Calculated properties

With r2SCAN+rVV10, we obtain for Pa<sub>2</sub>ICl<sub>8</sub> in C2/m a cell volume per atom of 35.1 Å3/atom.
Calculations on a H interstitial defect in ScCuBaTe<sub>2</sub>Se in Cmcm with r2SCAN+rVV10 with HSE06 band edges (remark: further charges may be stable) yield a (+/-) thermodynamic transition level above the valence band edge of 0.64 eV and a (+/-) thermodynamic transition level below the conduction band edge of 0.38 eV.
Calculations on GeSeTe in Immm (pressure: 4.5 GPa) with SOGGA yield an electronic density of states near the Fermi level (within about 0.2 eV) of 0.280 states/eV per atom.
With r²SCAN, we obtain for PdAcNaO<sub>3</sub> in Immm a calculated E<sub>g</sub>^dir (with SOC) of 0.92 eV.
With r²SCAN, we obtain for Ni<sub>2</sub>CoLa<sub>8</sub> in C2/m a cell volume per atom of 30.9 Å3/atom.
Calculations on Ta(110) on Al2O3(11−20) (corundum structure) with r2SCAN+rVV10 (remark: this method failed a lab check: a work of adhesion's change between two substrates) yield a work of separation of 2.42 J/m2, a work of adhesion (capped at twice the metal surface energy) of 2.42 J/m2 and a contact angle θ of 98.8 °.
With r²SCAN, we obtain for InBa<sub>2</sub>O<sub>3</sub>Br in P4/nmm a root-mean-square displacement of barium along the c axis at 298 K of 0.093 angstrom, a root-mean-square displacement of barium perpendicular to the c axis at 298 K of 0.097 angstrom, a root-mean-square displacement of indium along the c axis at 298 K of 0.086 angstrom, a root-mean-square displacement of indium perpendicular to the c axis at 298 K of 0.069 angstrom, a root-mean-square displacement of oxygen along the c axis at 298 K of 0.116 angstrom and a root-mean-square displacement of oxygen perpendicular to the c axis at 298 K of 0.121 angstrom.
Calculations on Ga<sub>3</sub>CuNi<sub>2</sub> in P-3m1 with r²SCAN yield a calculated band gap of 0.00 eV.
With HSE06 with spin–orbit coupling, we obtain for ScInSe2 in R3m a conductivity-to-relaxation-time ratio (undoped, a direction, 300 K) of 0.0013 ×10¹⁸ per Ω m s, a conductivity-to-relaxation-time ratio (undoped, a direction, 600 K) of 0.12 ×10¹⁸ per Ω m s, a conductivity-to-relaxation-time ratio (undoped, a direction, 900 K) of 0.72 ×10¹⁸ per Ω m s, an undoped conductivity σ along lattice vector c divided by scattering time τ at 300 K of 0.0035 ×10¹⁸ per Ω m s, an undoped conductivity σ along lattice vector c divided by scattering time τ at 600 K of 0.31 ×10¹⁸ per Ω m s and an undoped conductivity σ along lattice vector c divided by scattering time τ at 900 K of 1.8 ×10¹⁸ per Ω m s.
With r2SCAN+U, we obtain for Tl2FeHfO6 in R3 a d<sub>NN</sub>(Fe–O) of 1.98 angstrom, a d<sub>NN</sub>(Hf–O) of 2.07 angstrom and a d<sub>NN</sub>(Tl–O) of 2.20 angstrom.
Calculations on the (010) face of CoAgF<sub>6</sub> in P-1 (F-terminated, with F and F beneath) with r2SCAN+U+rVV10 yield a surface energy of 0.28 J/m2.
With HSE, we obtain for CuRb<sub>2</sub>Cl<sub>7</sub> in I4/mmm a calculated band gap of 1.72 eV.